DFT results

tetragonal Ba5Sb2OTe (space group P4/mmm) by N12 -> lowest optical phonon at the zone centre (negative if imaginary) -47.51 cm⁻¹
monoclinic Sr6Co5O15 (space group C2) by r2SCAN+U -> highest phonon frequency 681 cm-1, mean phonon frequency 343 cm-1, Debye temperature of the mean phonon frequency 659 K, widest phonon gap 0 cm-1, zero point energy 63.9 meV/atom, isochoric specific heat at 298 K 0.475 J/(g K)
tetragonal Sc2Rh4Pt2B (space group I4/mmm), neutral Pt_Rh, 36-atom cell, from the pure elements by r2SCAN+SOC (remark: doubtful: it includes the strain energy of another functional's geometry) -> formation energy -0.38 eV
triclinic Li2HPS4 (space group P1) by SG4 -> formation energy -0.62 eV/atom
triclinic C14H10ClNO6 (space group P-1) by r2SCAN+SOC -> r2SCAN gap with the coupling 3.42 eV
monoclinic YCu6Ga6 (space group C2/m), neutral V_Cu (site 2 of 2), 26-atom cell by SOGGA11 -> density of states within about 0.4 eV of the Fermi level 0.285 states/eV per atom
tetragonal CaMg8Ni4 (space group I4/mmm) by r²SCAN -> resistivity times mean free path along worst axis 19.3 ×10⁻¹⁶ Ω m²
CaNi2Si (space group Pmmn) by r²SCAN -> interband ε2 (3 eV) 8.9, interband ε2 (5 eV) 5.5
monoclinic CaLa2IrO6 (space group P2_1/c) by r²SCAN -> Curie temperature 11 K, mean field temperature 14 K, Curie Weiss temperature 14 K, magnon bandwidth 13 meV, spin wave stiffness 36 meV Å², exchange stiffness 0.10 pJ/m
monoclinic Na2HfO3 (space group C2/m), (021) surface by r2SCAN+rVV10 -> surface energy 1.19 J/m2
monoclinic V2RuGe (space group P2_1/m) by r²SCAN -> permittivity at 633 nm (ε1) 6.9, permittivity at 633 nm (ε2) 33
orthorhombic NbO2 (space group Pbca) by HSE -> formation energy -2.51 eV/atom [experimental value: NbO2 (I41/a): formation enthalpy -812 kJ/mol (298 K)]
L12 HfPt3 (space group Pm-3m) by PET-OMat-S (machine-learned potential) -> bulk modulus 228 GPa
orthorhombic BaSi6ON8 (space group Imm2), V_N, site 4c at 0.23 0 0.44, in the growth that favours it most by r2SCAN with HSE06 band edges (remark: further charges may be stable) -> formation energy with Fermi level at valence band top (charge +1) -0.89 eV, formation energy with Fermi level at valence band top (charge 0) 2.82 eV, formation energy with Fermi level at valence band top (charge -1) 6.72 eV, formation energy with Fermi level at valence band top (charge -2) 11.64 eV, formation energy with Fermi level at valence band top (charge -3) 17.02 eV
Mg24Ni7CoO32 (space group Pm-3m) by r2SCAN+U -> calculated band gap 3.48 eV
rhombohedral CdSnS2 (space group R-3m), on the lattice of PbSnS2 by r²SCAN -> lowest optical phonon at the zone centre (negative if imaginary) -97.82 cm⁻¹
rhombohedral Na4BiPu3S8 (space group R-3m), at 300 K by r²SCAN -> frequency below which heat is carried (50%) 38 cm-1, frequency below which heat is carried (90%) 85 cm-1
Ba2SeS (space group R-3m), (10-17) surface, ending in half a plane of S over Ba, from the bulk band edges by HSE -> surface electron affinity 2.19 eV
orthorhombic TlSrIn2Br5 (space group Cmc2_1) by r2SCAN+rVV10 -> energy above hull 96 meV/atom, cohesive energy 3.15 eV/atom, density 4.56 g/cm³, formation energy with spin-orbit coupling -1.238 eV/atom
cubic perovskite BaRuO3 (space group Pm-3m) by r²SCAN -> mean phonon frequency 279 cm-1, Debye temperature of the mean phonon frequency 534 K, widest phonon gap 62 cm-1, zero point energy 51.8 meV/atom, isochoric specific heat at 298 K 0.367 J/(g K)
Sm3FeAlS7 (space group P63) by r2SCAN and PBEsol+U -> static dielectric constant 16.9
monoclinic Mg2Te3O8 (space group C2/c) by HSE -> calculated least direct gap 4.86 eV, calculated band gap with spin-orbit coupling 4.76 eV, calculated least direct gap with spin-orbit coupling 4.83 eV
orthorhombic Ba3Pd3Zn2 (space group Cmcm) by r²SCAN -> plasma frequency 2.39 eV, rms Fermi velocity 3.71 ×10⁵ m/s, resistivity times mean free path 33.5 ×10⁻¹⁶ Ω m², lowest plasma frequency 1.96 eV, highest plasma frequency 2.79 eV, resistivity times mean free path along best axis 25.5 ×10⁻¹⁶ Ω m²
monoclinic Yb2P2O7 (space group C2/m) by r²SCAN -> electron effective mass 0.67 m_e